{"formula": "Y2Cd", "sg": "I4/mmm", "xc": "r2SCAN meta-GGA", "magnetic moment per formula unit [μB]": 0.00}
{"formula": "tetragonal Cu4Co4Pt2MnNi", "sg": "I4/mmm, tetragonal", "xc": "WC", "remark": "another spin order may be lower", "magnetic moment per formula unit [μB]": 11.65}
{"formula": "orthorhombic LiVPO5", "sg": "Aem2, orthorhombic", "xc": "HSE03", "remark": "another spin order may be lower", "magnetic moment per formula unit [μB]": 1.00}
{"formula": "tetragonal MgZn2P2", "sg": "P42/nmc, tetragonal", "xc": "HSEsol", "magnetic moment per formula unit [μB]": 0.00}
{"formula": "tetragonal HfGeTe", "sg": "P4/nmm, tetragonal", "xc": "r2SCAN meta-GGA", "magnetic moment per formula unit [μB]": 0.00}
{"formula": "L12 PtNi3", "sg": "Pm-3m, cubic", "xc": "r2SCAN meta-GGA", "magnetic moment per formula unit [μB]": 2.86}
{"formula": "orthorhombic yttrium(III) telluride (Y2Te3)", "sg": "Fddd, orthorhombic", "xc": "DFT (PBE)", "magnetic moment per formula unit [μB]": 0.00}
{"formula": "tetragonal SnP2O4F5", "sg": "I4/m, tetragonal", "xc": "r2SCAN+rVV10", "magnetic moment per formula unit [μB]": 0.00}
{"formula": "cubic Ta3CoAl2C", "sg": "Fd-3m, cubic", "xc": "r2SCAN meta-GGA", "magnetic moment per formula unit [μB]": 0.00}
{"formula": "tetragonal Mg2TeSe", "sg": "I-42d, tetragonal", "xc": "HSE06+D3", "magnetic moment per formula unit [μB]": 0.00}
{"formula": "Rb6PtAu5SnSb3", "sg": "Pm", "xc": "r2SCAN+rVV10", "magnetic moment per formula unit [μB]": 0.00}
{"formula": "cubic MgMo2O4", "sg": "Fd-3m, cubic", "xc": "r2SCAN+U", "magnetic moment per formula unit [μB]": 0.00}